## Y2Ag5Zn5 intermetallic (space group Pmmm, no. 47)
DFT-r2SCAN results
interband ε2 at 0.5 eV: 113
interband ε2 at 0.75 eV: 46
interband ε2 at 1 eV: 25
interband ε2 at 1.25 eV: 17
interband ε2 at 1.5 eV: 16
interband ε2 at 2 eV: 8.5

## Sr2NiIrGa4 intermetallic (space group Amm2, no. 38)
DFT-r2SCAN results
interband ε2 at 3 eV: 8.1
interband ε2 at 5 eV: 6.1